Simulation summary

## ZnS (space group P3m1), Zn on S's site, site 1b at 1/3 2/3 0.84
r2SCAN with HSE06 band edges results
transition level above valence band (+2/+1): 1.70 eV
transition level below conduction band (+2/+1): 1.68 eV
transition level above valence band (+1/0): 1.91 eV
transition level below conduction band (+1/0): 1.47 eV
transition level above valence band (0/-1): 2.83 eV
transition level below conduction band (0/-1): 0.56 eV

## In2TeO6 (space group P321), In on Te's site, site 1a at 0 0 0
DD-RSH-CAM results
transition level above valence band (+2/0): 1.77 eV
transition level below conduction band (+2/0): 2.66 eV
transition level above valence band (0/-2): 2.32 eV
transition level below conduction band (0/-2): 2.11 eV
transition level above valence band (-2/-3): 3.66 eV
transition level below conduction band (-2/-3): 0.77 eV

## Bi3Ga5O12 (space group Ia-3d), O vacancy
r2SCAN with HSE06 band edges results
remark: further charges may be stable
transition level above valence band (+2/0): 2.13 eV
transition level below conduction band (+2/0): 2.28 eV

## chalcopyrite ZnGeAs2, Li_Zn
r2SCAN with HSE06 band edges results
transition level above valence band (0/-1): 0.01 eV
transition level below conduction band (0/-1): 1.02 eV

## PbB4O7 (space group Pmn21), V_B, site 4b at 0.25 0.82 0.97
r2SCAN with HSE06 band edges results
remark: further charges may be stable
transition level above valence band (-2/-3): 1.70 eV
transition level below conduction band (-2/-3): 3.93 eV

## Ag2GaAlO4 (space group P-3m1), Ga_Ag
r2SCAN with HSE06 band edges results
remark: further charges may be stable
transition level above valence band (+2/+1): 0.98 eV
transition level below conduction band (+2/+1): 1.44 eV
transition level above valence band (+1/0): 1.24 eV
transition level below conduction band (+1/0): 1.19 eV

## SbAsSe3 (space group Pnma), Se on Sb's site
hybrid DFT (HSE06) results
remark: further charges may be stable
transition level above valence band (+1/-1): 0.43 eV
transition level below conduction band (+1/-1): 0.50 eV

## ordered chalcopyrite ZnSnP2, Mn_Sn
hybrid DFT (HSE06) results
transition level above valence band (0/-1): 0.27 eV
transition level below conduction band (0/-1): 1.41 eV
transition level above valence band (-1/-2): 0.71 eV
transition level below conduction band (-1/-2): 0.97 eV

## NaCl-type RbH, Li_i
r2SCAN+rVV10 with HSE06 band edges results
transition level above valence band (+1/0): 3.77 eV
transition level below conduction band (+1/0): 0.13 eV

## amorphous SiO2, N on O's site, mean over sites
hybrid DFT (HSE06) results
remark: this method failed its lab check; a learned potential made the glass; HSE06 spreads holes too much in silica
transition level above valence band (+1/0): 1.19 eV
transition level below conduction band (+1/0): 6.30 eV
transition level above valence band (0/-1): 3.83 eV
transition level below conduction band (0/-1): 3.66 eV

## Sr3O(CO4) (space group I4/mcm), Li_Sr, site 8h at 0.18 0.68 0
DD-RSH-CAM results
transition level above valence band (+1/-1): 2.45 eV
transition level below conduction band (+1/-1): 5.92 eV

## CuHg2AlTe4 (space group Pmn21), Si on Al's site
r2SCAN+rVV10 with HSE06 band edges results
transition level above valence band (+1/-1): 0.89 eV
transition level below conduction band (+1/-1): 0.12 eV

## SrPTe3 (space group P21/c), S_P
DD-RSH-CAM results
transition level above valence band (+1/-1): 1.29 eV
transition level below conduction band (+1/-1): 0.65 eV
transition level above valence band (-1/-2): 1.71 eV
transition level below conduction band (-1/-2): 0.24 eV
transition level above valence band (-2/-3): 1.78 eV
transition level below conduction band (-2/-3): 0.16 eV

## ZnV2O6 (space group Pbcn), Nd_Zn
r2SCAN with HSE06 band edges results
remark: 4f levels left out
transition level above valence band (+1/0): 2.87 eV
transition level below conduction band (+1/0): 0.64 eV

## γ-Y2Si2O7, C_O, site 2a at 0 0 0
r2SCAN with HSE06 band edges results
remark: further charges may be stable
transition level above valence band (+4/0): 2.27 eV
transition level below conduction band (+4/0): 4.45 eV
transition level above valence band (0/-1): 3.76 eV
transition level below conduction band (0/-1): 2.97 eV
transition level above valence band (-1/-2): 4.67 eV
transition level below conduction band (-1/-2): 2.06 eV

## BaZnSnS4 (space group Fdd2), H_i
r2SCAN+rVV10 with HSE06 band edges results
transition level above valence band (+1/-1): 2.14 eV
transition level below conduction band (+1/-1): 1.28 eV